Computed values

[SevenNet-l3i5 (machine-learned potential)] KICl2 in C2/c, monoclinic: cell volume V (Z = 4) = 639.9 Å³
[r²SCAN+rVV10] Hf2CoCu in Fm-3m, cubic: cell volume V (16 atoms) = 252.9 Å³
[r²SCAN+rVV10] Tl2Ag2ThTe4 in C2/m, monoclinic: cell volume V = 1122 Å³, number of formula units Z = 4, volume per atom = 31.16 Å³
[r2SCAN meta-GGA] Ca2ZnGe3 in P6_3/mmc, hexagonal: cell volume V (12 atoms) = 267.0 Å³, volume per atom = 22.25 Å³
[DFT (PBEsol)] HfZrSnN in P-6m2, hexagonal: cell volume V (8 atoms) = 132.8 Å³
[r2SCAN meta-GGA] Ba2SrSiCl2 in Immm: cell volume V = 415.6 Å³, number of formula units Z = 2
[SevenNet-l3i5 (machine-learned potential)] MnIr3 in Cmcm: cell volume V (Z = 4) = 222.5 Å³
[r²SCAN+rVV10] Ba2Pd12Bi7 in P-3, trigonal: cell volume V (Z = 1) = 458.2 Å³